Simulation summary

- Sr2Pd2Ag (Immm): r²SCAN stiffness coefficient c44 18.2 GPa, stiffness coefficient c55 18.8 GPa, stiffness coefficient c66 35.0 GPa
- Ba2SrYS4 (P2/m): r²SCAN+rVV10 stiffness coefficient c11 103 GPa, stiffness coefficient c12 30.0 GPa, stiffness coefficient c13 43.6 GPa, stiffness coefficient c22 102 GPa, stiffness coefficient c23 45.0 GPa, stiffness coefficient c33 99.9 GPa
- epsilon-diiron trioxide: r²SCAN+U and HSE06 stiffness coefficient c11 305 GPa, stiffness coefficient c12 141 GPa, stiffness coefficient c13 141 GPa, stiffness coefficient c22 257 GPa, stiffness coefficient c23 144 GPa, stiffness coefficient c33 264 GPa
- rhombohedral Zr2Te3 (R-3c): r²SCAN+rVV10 stiffness coefficient c11 86.0 GPa, stiffness coefficient c12 32.2 GPa, stiffness coefficient c13 53.1 GPa, stiffness coefficient c33 111 GPa, stiffness coefficient c44 47.2 GPa, stiffness coefficient c14 -4.5 GPa
- tetragonal Fe4YbGe2 (P4_2/mnm): r²SCAN stiffness coefficient c11 170 GPa, stiffness coefficient c12 66.2 GPa, stiffness coefficient c13 98.2 GPa, stiffness coefficient c33 144 GPa, stiffness coefficient c44 59.1 GPa, stiffness coefficient c66 58.2 GPa
- hexagonal ZnCuHf (P-62m): r²SCAN stiffness coefficient c11 218 GPa, stiffness coefficient c12 80.4 GPa, stiffness coefficient c13 123 GPa, stiffness coefficient c33 172 GPa, stiffness coefficient c44 105 GPa
- Y2PtGe2 (C2/m): r²SCAN stiffness coefficient c11 184 GPa, stiffness coefficient c12 71.1 GPa, stiffness coefficient c13 58.3 GPa, stiffness coefficient c22 188 GPa, stiffness coefficient c23 70.8 GPa, stiffness coefficient c33 165 GPa
- tetragonal ZnIr3Sr2Ge4 (P-4m2): r²SCAN stiffness coefficient c11 146 GPa, stiffness coefficient c12 94.4 GPa, stiffness coefficient c13 101 GPa, stiffness coefficient c33 167 GPa, stiffness coefficient c44 41.9 GPa, stiffness coefficient c66 17.0 GPa
- tetragonal AlInCu2Ni2Zr2 (P-4m2): r²SCAN stiffness coefficient c11 238 GPa, stiffness coefficient c12 83.6 GPa, stiffness coefficient c13 119 GPa, stiffness coefficient c33 203 GPa, stiffness coefficient c44 75.8 GPa, stiffness coefficient c66 40.4 GPa
- triclinic C20H22N2O10 (P-1): r²SCAN+rVV10 stiffness coefficient c11 43.5 GPa, stiffness coefficient c12 21.5 GPa, stiffness coefficient c13 15.1 GPa, stiffness coefficient c22 27.0 GPa, stiffness coefficient c23 13.3 GPa, stiffness coefficient c33 20.4 GPa
- tetragonal CuLaSiN (P4/nmm): r²SCAN stiffness coefficient c11 201 GPa, stiffness coefficient c12 77.2 GPa, stiffness coefficient c13 88.9 GPa, stiffness coefficient c33 279 GPa, stiffness coefficient c44 83.9 GPa, stiffness coefficient c66 66.4 GPa
- tetragonal Pd2Co2AsP (P4mm): r²SCAN stiffness coefficient c11 259 GPa, stiffness coefficient c12 137 GPa, stiffness coefficient c13 128 GPa, stiffness coefficient c33 332 GPa, stiffness coefficient c44 50.8 GPa, stiffness coefficient c66 72.4 GPa
- NbPd2Pt2 (C2/m): r²SCAN stiffness coefficient c46 -1.7 GPa
- triclinic C13H7CdNO5 (P-1): r²SCAN+rVV10 stiffness coefficient c44 23.3 GPa, stiffness coefficient c55 16.0 GPa, stiffness coefficient c66 21.5 GPa, stiffness coefficient c14 -20.3 GPa, stiffness coefficient c15 12.9 GPa, stiffness coefficient c16 -16.3 GPa
- Y3Os4Ge13 (Pm-3n): r²SCAN stiffness coefficient c11 238 GPa, stiffness coefficient c12 72.5 GPa, stiffness coefficient c44 67.1 GPa
- orthorhombic Mo3YB7 (Pnma): r²SCAN stiffness coefficient c44 210 GPa, stiffness coefficient c55 176 GPa, stiffness coefficient c66 215 GPa